Formula & Symmetry & Functional & Result \\
\hline
gamma-BaAlF₅ & P2₁, #4 & r2SCAN meta-GGA & electron–LO-phonon coupling constant αe 5.16; conduction-band polaron binding energy 211 meV; electron polaron mass 2.2 m0; hole polaron coupling constant (Froehlich alpha) 24.3; mean LO phonon frequency ωLO 38 meV \\
LaTiSbO₆ & P-31c, #163 & r2SCAN meta-GGA & electron–LO-phonon coupling constant αe 4.49; conduction-band polaron binding energy 300 meV; mean LO phonon frequency ωLO 65 meV \\
Li₂Si₂O₅ & Pbcn, #60 & r2SCAN meta-GGA & electron–LO-phonon coupling constant αe 1.95; conduction-band polaron binding energy 190 meV; electron polaron mass 0.80 m0; mean LO phonon frequency ωLO 95 meV \\
Ca₆PdO₈ & Fm-3m, #225 & r2SCAN meta-GGA & electron–LO-phonon coupling constant αe 2.47; conduction-band polaron binding energy 160 meV; electron polaron mass 1.5 m0; hole polaron coupling constant (Froehlich alpha) 4.29; hole polaron binding energy 286 meV \\
ZnAl₂Se₃S & P1, #1 & r2SCAN meta-GGA & electron–LO-phonon coupling constant αe 0.588; conduction-band polaron binding energy 23 meV; electron polaron mass 0.27 m0; mean LO phonon frequency ωLO 39 meV \\
ZnGa₂Se₃S & P1, #1 & r2SCAN meta-GGA & electron–LO-phonon coupling constant αe 0.457; conduction-band polaron binding energy 15 meV; electron polaron mass 0.20 m0; hole polaron coupling constant (Froehlich alpha) 0.984; hole polaron binding energy 32 meV; polaron-renormalized hole effective mass 0.85 m0 \\
ordered Cd₀.₅Zn₀.₅S & P3m1, #156 & r2SCAN meta-GGA & electron–LO-phonon coupling constant αe 0.564; conduction-band polaron binding energy 22 meV; electron polaron mass 0.20 m0; hole polaron coupling constant (Froehlich alpha) 1.27; hole polaron binding energy 50 meV; polaron-renormalized hole effective mass 1.4 m0 \\
LiGaCl4 & P21/c & r2SCAN meta-GGA & electron–LO-phonon coupling constant αe 3.58; conduction-band polaron binding energy 121 meV; electron polaron mass 1.5 m0; mean LO phonon frequency ωLO 32 meV \\
CsNdTe₂ & R-3m, #166 & r²SCAN+rVV10 and r²SCAN & electron–LO-phonon coupling constant αe 1.71; conduction-band polaron binding energy 31 meV; electron polaron mass 0.65 m0; hole polaron coupling constant (Froehlich alpha) 1.75; hole polaron binding energy 32 meV; polaron-renormalized hole effective mass 0.69 m0 \\
rhombohedral LaGaO3 & R-3c & r2SCAN meta-GGA & electron–LO-phonon coupling constant αe 1.87; conduction-band polaron binding energy 124 meV; electron polaron mass 0.70 m0; hole polaron coupling constant (Froehlich alpha) 3.50; hole polaron binding energy 239 meV; mean LO phonon frequency ωLO 65 meV \\
wolframite-type ScNbO₄ & P2/c, #13 & r2SCAN meta-GGA & electron–LO-phonon coupling constant αe 2.99; conduction-band polaron binding energy 268 meV; electron polaron mass 4.0 m0; mean LO phonon frequency ωLO 86 meV \\
Zn₃WN₄ & I-42m, #121 & r2SCAN meta-GGA & electron–LO-phonon coupling constant αe 1.01; conduction-band polaron binding energy 70 meV; electron polaron mass 0.89 m0; mean LO phonon frequency ωLO 69 meV \\
Sr₄PtO₆ & R-3c, #167 & r2SCAN meta-GGA & electron–LO-phonon coupling constant αe 5.56; mean LO phonon frequency ωLO 47 meV \\
Sc6MoO12 & R-3 & r2SCAN meta-GGA & electron–LO-phonon coupling constant αe 6.38; mean LO phonon frequency ωLO 77 meV \\
Sr₂As₆O₁₁ & P1, #1 & r2SCAN meta-GGA & electron–LO-phonon coupling constant αe 5.88; hole polaron coupling constant (Froehlich alpha) 5.60; mean LO phonon frequency ωLO 45 meV \\
KHSeO3 & P-1 & r2SCAN meta-GGA & electron–LO-phonon coupling constant αe 5.12; conduction-band polaron binding energy 234 meV; hole polaron coupling constant (Froehlich alpha) 8.03; mean LO phonon frequency ωLO 43 meV \\